When ordered CuGa₀.₅Al₀.₅Se₂ (P222₁) is calculated with DFT-r2SCAN, the magnetic moment is 0.00 μB/atom.

When Zr₃V₂Zn (P4/mmm) is calculated with DFT-HSE06 (remark: not the ground state; doubtful: it relaxed to a cell whose proportions differ from the given one's by over 8%), the lowest optical phonon at the zone centre (negative if imaginary) is 58.51 cm⁻¹.

We ran DFT-r2SCAN on K₂TeOF₄ (Cmcm) (remark: has imaginary modes) and found that its electronic permittivity is 2.31, its refractive index is 1.52, its birefringence is 0.039, its reflectance below the gap is 0.042, its electronic polarisability is 10.1 Å³ per formula unit and its highest polar longitudinal frequency is 878 cm-1.

We ran DFT-PBEsol on PtZnF₆ (R3̄) and found that its static dielectric constant is 5.8.

When CH10AlFN2O6P2 (Cmcm) is calculated with r2SCAN+rVV10, the shear modulus is 12.9 GPa, the Young's modulus is 34.7 GPa, the Poisson ratio is 0.35, the density is 1.97 g/cm³, the hydrostatic bulk modulus is 27.9 GPa and the universal anisotropy index is 5.6.

We ran DFT-r2SCAN on VRh3Ga2 (P4/mmm) and found that its bulk modulus is 216 GPa.

We ran HSE06 with spin–orbit coupling on holes in LaZnSn (P6₃/mmc) and found that its Seebeck coefficient at 900 K (doping 1e+18 per cm³) is -37 μV/K, its Seebeck coefficient at 900 K (doping 1e+19 per cm³) is -37 μV/K, its Seebeck coefficient at 900 K (doping 1e+20 per cm³) is -36 μV/K and its Seebeck coefficient at 900 K (doping 1e+21 per cm³) is 4 μV/K.

We ran r2SCAN with spin–orbit coupling on MgZn2-type HfAl₂ (remark: The undoped crystal's own electrons and holes change the coefficient by 10 μV/K or more up to 10²¹ per cm³ at 300 K, up to 10²¹ at 600 K and up to 10²¹ at 900 K, and the second set's often at heavier doping and lower temperature too. Those values, of which some even have their sign reversed, hang on the overlap, and on giving electrons and holes the same relaxation time. HSE06 gives these bands no gap) and found that its undoped Seebeck coefficient (300 K) is -11 μV/K, its undoped Seebeck coefficient (600 K) is -5 μV/K and its undoped Seebeck coefficient (900 K) is -8 μV/K.

When the Rh₃Se₈/BP(110) contact is calculated with r2SCAN with HSE06 band edges (remark: this method failed its lab check), the electron barrier is 1.33 eV and the hole barrier is 0.62 eV.

We ran HSE06 with spin–orbit coupling on holes in stannite-type Cu₂MgSnS₄ and found that its Seebeck coefficient at 900 K (doping 1e+18 per cm³) is 759 μV/K, its Seebeck coefficient at 900 K (doping 1e+19 per cm³) is 561 μV/K, its Seebeck coefficient at 900 K (doping 1e+20 per cm³) is 364 μV/K and its Seebeck coefficient at 900 K (doping 1e+21 per cm³) is 180 μV/K.

When C₂H₈N₄O₃ (P2₁/c) (under an applied pressure of 1 GPa) is calculated with HSE06+D3(BJ), the calculated band gap is 6.94 eV.

We ran r2SCAN+rVV10 on trigonal Sb₂Te(0001) deposited on rhombohedral MoS₂(0001) and found that its shortest distance across is 3.43 Å and its interface dipole is -0.57 eV.

We ran DFT-PBEsol on SrNi₃O₄ (Cmmm) (remark: without LO-TO splitting) and found that its highest zone-center phonon is 603 cm-1.

We ran r2SCAN+rVV10 on YVSe4 (P-1) (at 300 K) and found that its lattice thermal conductivity (a) is 2.2 W/(m K), its lattice thermal conductivity (b) is 1.7 W/(m K) and its lattice thermal conductivity (c) is 0.74 W/(m K).

We ran MGGAC on Ni₄Ru₃Al (Pmmm) ((001)-plane biaxial strain: +1.5%) and found that its density of states within about 0.2 eV of the Fermi level is 1.156 states/eV per atom.

We ran DFT-r2SCAN on W₃Ta on top of a-ZrO₂ (remark: a learned potential made the glass) and found that its work function of the parted electrode is 4.205 eV and its unrelaxed work of separation is 3.381 J/m².

We ran DFT-r2SCAN on Fe₂Ni₉Ag (P4/mmm) and found that its states at the Fermi level per eV per atom of its element (Fe 3d) is 0.28, its states at the Fermi level per eV per atom of its element (Ni 3d) is 0.63 and its states at the Fermi level per eV per atom of its element (Ag 4d) is 0.17.

We ran r2SCAN+rVV10 on K2AgAsBr6 (R-3) and found that its field gradient Vzz (K) is 0.93 ×10²¹ V/m², its field gradient's asymmetry (K) is 0.00, its quadrupole coupling size (K) is 1.35 MHz, its highest NQR line (K) is 0.675 MHz, its field gradient Vzz (Ag) is 0.89 ×10²¹ V/m² and its field gradient's asymmetry (Ag) is 0.00.

We ran DFT-r2SCAN on MnNb₄S₈ (P6₃/mmc) and found that its nearest neighbours (Nb–S) is 2.45 Å and its nearest neighbours (Mn–S) is 2.51 Å.

When a native francium interstitial in FrSc(SeO₄)₂ (P3̄) (host decomposition products as atomic reservoirs) is calculated with r2SCAN with HSE06 band edges, the formation energy with Fermi level in mid gap is 1.69 eV.

When ZnGa₂TeS₃ (P1) is calculated with DFT-r2SCAN (remark: without LO-TO splitting), the highest zone-center phonon is 344 cm-1.

When Rb3Bi5Cu2S10 (Pnnm) is calculated with r2SCAN+rVV10, the field gradient Vzz (Cu) is 6.50 ×10²¹ V/m², the field gradient's asymmetry (Cu) is 0.10, the quadrupole coupling size (Cu) is 34.6 MHz and the highest NQR line (Cu) is 17.3 MHz.

When La₂Si₂I (Imma) is calculated with r2SCAN+rVV10, the interband ε2 (3 eV) is 6.3 and the interband ε2 (5 eV) is 7.7.

When PbZn₄S₂Se₃ (R3m) is calculated with SG4, the hole mass (harmonic mean over directions) is 0.383 m_e.

We ran r2SCAN+rVV10 on hexagonal Hf₃Al₃C₅(0001) deposited on cubic NiMnSb(100) and found that its work of separation is 3.49 J/m², its shortest distance across is 2.10 Å and its contact potential is -0.69 eV.

When Rb₂ZnCl₂F₂ (I4/mmm) is calculated with r2SCAN shifted to the HSE06 gap, the refractive index at long wavelengths is 1.61, the electronic permittivity is 2.58, the refractive index at 589 nm is 1.62, the birefringence at long wavelengths is 0.052, the birefringence at 589 nm is 0.056 and the Abbe number is 57.

When CsYP₂O₇ (P2₁/c) is calculated with DFT-r2SCAN, the formation energy is -2.92 eV/atom.

We ran MEAM (force field) on PdAl (P213) (remark: without LO-TO splitting) and found that its highest zone-center phonon is 311 cm-1.

We ran DFT-PBEsol on RbCu₄Bi₃ (P4/mmm) and found that its formation energy is 0.07 eV/atom.

We ran DFT-r2SCAN on SrAg₈In₃ (R3m) and found that its plasma frequency is 4.79 eV, its rms Fermi velocity is 6.08 ×10⁵ m/s, its resistivity times mean free path is 14.8 ×10⁻¹⁶ Ω m², its lowest plasma frequency is 4.29 eV, its highest plasma frequency is 5.02 eV and its resistivity times mean free path along best axis is 13.5 ×10⁻¹⁶ Ω m².

When PdCrTiO₆ (P4₂nm) is calculated with DFT-r2SCAN, the largest spin moment within a sphere is 1.63 μB and the best other order less best altermagnet is -11 meV per magnetic atom.

We ran DFT-r2SCAN on URuAl (P6̄2m) and found that its states at the Fermi level is 1.03 per eV per atom.